PBEsol run on orthorhombic TiO2 in #33, -1% [010] uniaxial strain finished: lowest optical phonon frequency at Γ (imaginary shown as negative) = 16.64 cm^-1, mean high-frequency relative permittivity = 3.207, isotropically averaged refractive index n(λ → ∞) = 1.791 [experiment: unstrained TiO2 (anatase, I41/amd): refractive index 2.56 (single crystal, at 589 nm, natural mineral); unstrained TiO2 (rutile, P42/mnm): electronic permittivity 7.37 (weighted mean over directions)]
B1WC run on SiO2 in P6322 finished: lowest optical phonon frequency at Γ (imaginary shown as negative) = 17.52 cm^-1
HSE06 run on monoclinic Cd4Hg2Se2TeS3 in #5, P = 2 GPa finished: lowest optical phonon frequency at Γ (imaginary shown as negative) = 19.61 cm^-1
PBEsol run on orthorhombic TiMoAgAl in #47 finished: lowest optical phonon frequency at Γ (imaginary shown as negative) = 124.3 cm^-1, EPC constant λ = 0.241, electronic mean free path at T = 300 K = 9.169 nm
LDA run on trigonal In3PSb2 in #156 finished: lowest optical phonon frequency at Γ (imaginary shown as negative) = 31.02 cm^-1
r2SCAN+D3(BJ)-ATM run on tetragonal AgAlS2 in #115, P = 1.5 GPa finished: lowest optical phonon frequency at Γ (imaginary shown as negative) = 62.85 cm^-1, mean high-frequency relative permittivity = 5.324, isotropically averaged refractive index n(λ → ∞) = 2.307, ne − no = 0.144 [experiment: AgAlS2 (chalcopyrite, I-42d) at ambient pressure: refractive index 2.3]
r2SCAN+D3(BJ) run on orthorhombic PF3 in #40, P = 2 GPa finished: lowest optical phonon frequency at Γ (imaginary shown as negative) = 60.17 cm^-1
PET-OMAD-S (machine-learned potential) run on hexagonal Ag3ZnIn3 in #194 finished: lowest optical phonon frequency at Γ (imaginary shown as negative) = -28.59 cm^-1
r2SCAN run on SrCu2O2 in I41/amd, +1.6% uniaxial strain along [110], other dimensions held finished: lowest optical phonon frequency at Γ (imaginary shown as negative) = 57.69 cm^-1, mean high-frequency relative permittivity = 5.508, isotropically averaged refractive index n(λ → ∞) = 2.347
BEEF-vdW run on orthorhombic S in #20 finished: lowest optical phonon frequency at Γ (imaginary shown as negative) = 43.16 cm^-1
PBEsol run on rhombohedral Hg2Zn3Se4Te in #160, +1% (0001) biaxial strain finished: lowest optical phonon frequency at Γ (imaginary shown as negative) = 19.48 cm^-1
HSE06 run on monoclinic NiBi2 in #12 finished: lowest optical phonon frequency at Γ (imaginary shown as negative) = 54.91 cm^-1
LDA run on trigonal RaAlO6I in #149 finished: lowest optical phonon frequency at Γ (imaginary shown as negative) = 84.19 cm^-1, mean high-frequency relative permittivity = 3.404, isotropically averaged refractive index n(λ → ∞) = 1.845, ne − no = -0.062
PBEsol run on L21 Co2FeAl, -3.6% axial strain along [001] at fixed cross-section finished: lowest optical phonon frequency at Γ (imaginary shown as negative) = 265.1 cm^-1
r2SCAN run on orthorhombic Ba4BiAsO8 in #65, fixed Ba4BiSbO8 cell finished: lowest optical phonon frequency at Γ (imaginary shown as negative) = -66.16 cm^-1, mean high-frequency relative permittivity = 4.629, isotropically averaged refractive index n(λ → ∞) = 2.152
SevenNet-l3i5 (machine-learned potential) run on Zr3Cu2 in I4/mmm finished: lowest optical phonon frequency at Γ (imaginary shown as negative) = 79.16 cm^-1